Calculations on a-Hf19.4Al10.1Zr5.8La3.5O42.3N19 with r2SCAN+rVV10 (remark: a learned potential made the glass) yield a gravimetric density of 7.445 g cm⁻³, a tensile modulus of 150.413 GPa, a mean cation coordination number of 5.678, a mean bond distance of 2.123 Å and a formation energy of -2.929 eV per atom.
With DFT (PBEsol), we obtain for orthorhombic HfVNi4Si4 (#65) a formation energy from the elements of -0.62 eV per atom.
Calculations on I-42m V3S(110) on P-4m2 Ga2AsP(100) [zincblende (110)] with r2SCAN+rVV10 yield a d_min (film–substrate) of 2.33 Å and an interface dipole Δ of -0.62 eV.
With HSE06 with spin–orbit coupling, we obtain for tetragonal MgZnSn2As4 (#82) an intrinsic S at 600 K of -551 uV/K and an intrinsic S at 900 K of -354 uV/K.
With r2SCAN+rVV10, we obtain for the 121Sb nuclear gamma resonance (NGR) spectrum of monoclinic KZnSbTe3 (#11) a Sb Mössbauer isomer shift with respect to InSb of -6.81 mm/s, a Sb quadrupole coupling constant of 2.45 mm/s, an antimony electric field gradient (Vzz) of -5.60 ×10²¹ V/m² and a Sb-site field-gradient asymmetry parameter of 0.27.
With r2SCAN+rVV10, we obtain for monoclinic CsLiSnSe2 (#12) an average Bader volume of Cs of 39.7 Å^3, an average Bader volume of Li of 3.6 Å^3, an average Bader volume of Sn of 34.3 Å^3 and an average Bader volume of Se of 41.8 Å^3.
Calculations on high-pressure (VO)2P2O7 with r2SCAN+U shifted to the HSE06 gap yield a direct absorption onset at α = 1 μm⁻¹ of 3.75 eV, a calculated absorption edge offset above Eg of 0.15 eV, a direct absorption onset at α = 10 μm⁻¹ of 5.29 eV, a direct optical absorption coefficient α at λ = 589 nm of 0.00 per μm and a theoretical maximum power conversion efficiency of a 0.5 μm thick solar cell from direct absorption of 0.4 %.
Calculations on Na3AsSe4 (I-43m) with r2SCAN+rVV10 yield a mean Bader charge on sodium atoms of 0.86 e, a mean Bader charge on arsenic atoms of 0.63 e and a mean Bader charge on selenium atoms of -0.80 e.
Calculations on Li3BaSn2 (C2/m) with r2SCAN meta-GGA yield a formation energy from the elements of -0.53 eV per atom.
Calculations on rhombohedral Sr2NI(10-11) covered by cubic CaS(100), fit 2 with r2SCAN+rVV10 yield a W_sep of 0.299 J/m^2, a d_min (film–substrate) of 3.02 Å and an interface dipole Δ of -1.10 eV.
With HSE06+D3, we obtain for trigonal Mg2Al2S2Se3 (#164) (-1.5% [1-100] uniaxial strain) an average Poisson strain of 0.367 %.
Calculations on rhombohedral CaYbSbI (#160) with r2SCAN+rVV10 yield a calcium electric field gradient (Vzz) of 1.46 ×10²¹ V/m², a Ca-site field-gradient asymmetry parameter of 0.00, an unsigned quadrupole coupling constant (QCC) of Ca of 1.44 MHz, a highest zero-field quadrupole resonance frequency of the Ca nuclei of 0.308 MHz, an antimony electric field gradient (Vzz) of 4.87 ×10²¹ V/m² and a Sb-site field-gradient asymmetry parameter of 0.00.